First-principles data

[PBEsol+SOC] CrPd2 (space group Fmmm): magnetic moment = 0.00 μB per formula unit
[DFT-HSE06] PdFe8Pt3 (space group P2/m) (remark: another spin order may be lower): magnetic moment = 27.23 μB per formula unit
[r2SCAN+rVV10] Sc3CuO (space group R-3c): magnetic moment = 0.00 μB per formula unit
[DFT-r2SCAN] Nb3WCr8 (space group P3m1): magnetic moment = 0.00 μB per formula unit
[r2SCANh] CaCuO2 (space group P4/mmm): magnetic moment = 0.00 μB per formula unit
[DFT-r2SCAN] MoPdAg2 (space group P21/m): magnetic moment = 0.00 μB per formula unit
[DFT-r2SCAN] Mo3CrN4 (space group C2/m): magnetic moment = 0.00 μB per formula unit
[DFT-r2SCAN] SrAg2P2 (space group I4/mmm): magnetic moment = 0.00 μB per formula unit
[DFT-r2SCAN] Co2AsP3 (space group P21): magnetic moment = 0.00 μB per formula unit
[r2SCANh] Ca3Sn2O7 (space group Cmc21): magnetic moment = 0.00 μB per formula unit
[DFT-r2SCAN] CuIn5Se8 (space group P-4): magnetic moment = 0.00 μB per formula unit
[vdW-DF2] TiMoTaO6 (space group P-31c) (remark: other calculations of this phase find no net moment): magnetic moment = 3.00 μB per formula unit